Task: estimate the r²SCAN+rVV10 result for ThSe (100)/NiSi (111).
Answer: work of separation 2.17 J/m², shortest distance across 2.37 Å and contact potential -1.65 eV

Task: estimate the r²SCAN+rVV10 result for I4/mcm TiSb2(112) on I4/mmm Pa(110).
Answer: work of separation 2.41 J/m², shortest distance across 3.02 Å and contact potential 0.87 eV

Q: What does r²SCAN+rVV10 give for ScSi (001)/AlN (10-10) (remark: this method failed a lab check: work of separation)?
A: The work of separation is 1.70 J/m².

Task: estimate the r²SCAN+rVV10 result for NdRhO3 (100)/rhombohedral Al2O3 (11-23).
Answer: work of separation 1.97 J/m², shortest distance across 1.75 Å and interface dipole -0.534 eV

Task: estimate the r²SCAN+rVV10 result for Tl(0001) on IrSi(011) (MnP structure).
Answer: work of separation 1.47 J/m², work of adhesion (at most twice the metal's surface energy) 0.94 J/m², contact angle 0 degrees and spacing 2.11 Å

Q: What does r²SCAN+rVV10 give for Pt (111)/Ti3Al (0001), lattice match 2?
A: The work of separation is 5.94 J/m², the shortest distance across is 2.40 Å and the contact potential is 1.52 eV.

Task: estimate the r²SCAN+rVV10 result for ScPdSb (100)/AuBr (001).
Answer: work of separation 0.37 J/m², shortest distance across 2.91 Å and interface dipole 0.05 eV

Task: estimate the r²SCAN+rVV10 result for P-3m1 PtSe2(0001) on P63/mmc Pm(0001).
Answer: work of separation 2.57 J/m², shortest distance across 2.93 Å and contact potential 1.58 eV